Calculated properties

At the DFT-r2SCAN level, Ba2P4PtRh3 (space group C222, No. 21) shows a unit-cell volume of 401.0 Å³ and a number of formula units Z of 2. According to PET-OMat-S (machine-learned potential), AcLi3Sb2 (space group P-3m1, No. 164) has a unit-cell volume of 147.4 Å³ and a number of formula units Z of 1. According to SevenNet-l3i5 (machine-learned potential), As2CaPd2 (space group I4/mmm, No. 139) has a unit-cell volume (Z = 2) of 195.0 Å³. According to DFT-PBEsol, In6P3Sb2As (space group Cm) has a unit-cell volume of 690.9 Å³ and a number of formula units Z of 2. At the vdW-DF-cx level, CuGa3Hf2 (space group Cm, No. 8) shows a unit-cell volume (Z = 2) of 194.4 Å³. According to DFT-r2SCAN, double perovskite Ba2LiO6Re has a unit-cell volume (Z = 4) of 536.4 Å³. According to SevenNet-0 (machine-learned potential), As2PbSb2SnZn2 (space group C2, No. 5) (remark: doubtful: it relaxed to a cell whose proportions differ from the given one's by over 8%) has a unit-cell volume (Z = 2) of 484.9 Å³. According to PET-MAD-S 1.6 (machine-learned potential), AgIn5La (space group P4/mmm, No. 123) has a unit-cell volume (Z = 1) of 179.5 Å³ and a volume per atom of 25.65 Å³. At the DFT-r2SCAN level, AgMg7 (space group P-6m2, No. 187) shows a unit-cell volume of 169.0 Å³ and a number of formula units Z of 1. According to DFT (LDA), GeO8Si2Sn (space group Pmmm, No. 47) has a unit-cell volume of 109.6 Å³, a number of formula units Z of 1 and a volume per atom of 9.130 Å³. At the r2SCAN+D3(BJ) level, MoS2Se2W (space group R3m, No. 160) shows a unit-cell volume (hexagonal axes) of 343.5 Å³, a number of atoms in the cell of 18 and a volume per atom of 19.08 Å³. At the DFT (LDA) level, CaH2 (space group P42/mnm, No. 136) shows a unit-cell volume of 87.37 Å³ and a number of atoms in the cell of 6. According to DFT-r2SCAN, CClN2Sm (space group P21/m, No. 11) has a unit-cell volume (Z = 2) of 148.6 Å³. At the r2SCAN+SOC level, P3SbSn2Zn2 (space group C2, No. 5) shows a unit-cell volume (16 atoms) of 393.2 Å³ and a volume per atom of 24.58 Å³. At the TPSS level, AlCLa3 (space group Pm-3m, No. 221) shows a unit-cell volume of 139.8 Å³, a number of atoms in the cell of 5 and a volume per atom of 27.96 Å³. At the r2SCAN+rVV10 level, Cs2LiSbBr6 (space group Fm-3m) shows a unit-cell volume (40 atoms) of 1326 Å³. At the SevenNet-l3i5 (machine-learned potential) level, HfN2Ti (space group P-6m2, No. 187) shows a unit-cell volume of 42.53 Å³ and a number of formula units Z of 1. At the DFT-r2SCAN level, Ba3In2Zn4 (space group C2/m, No. 12) shows a unit-cell volume (Z = 2) of 536.4 Å³ and a volume per atom of 29.80 Å³. According to DFT-r2SCAN, Nb2O8Pb3 (space group R-3m, No. 166) has a unit-cell volume (hexagonal axes) of 631.4 Å³ and a number of formula units Z of 3. At the optB86b-vdW level, ZnCN2 (space group I-42d) shows a unit-cell volume of 420.3 Å³, a number of atoms in the cell of 32 and a volume per atom of 13.14 Å³. At the SevenNet-l3i5 (machine-learned potential) level, ordered Hf0.2Ti0.8N (space group R-3m, No. 166) shows a unit-cell volume (hexagonal axes, 30 atoms) of 301.0 Å³ and a volume per atom of 10.03 Å³. According to MACE-MPA-0 (machine-learned potential), AlFe2Si2 (space group P-3m1, No. 164) has a unit-cell volume (Z = 1) of 62.78 Å³. At the MACE-MPA-0 (machine-learned potential) level, MoCu3 (space group Pmmn) shows a unit-cell volume (8 atoms) of 104.0 Å³ and a volume per atom of 13.00 Å³. At the DFT-PBEsol level, LaLuO3 (space group P2/c, No. 13) shows a unit-cell volume (20 atoms) of 283.6 Å³.